Task: estimate the DFT-HSE06 result for SiS2 in Pna21, no. 33.
Answer: unit cell volume 269.3 Å³, number of formula units Z 4 and volume per atom 22.44 Å³

Q: What does DFT-r2SCAN give for Sc2Zn3Sn in Fmmm?
A: The unit cell volume is 889.0 Å³ and the number of formula units Z is 8.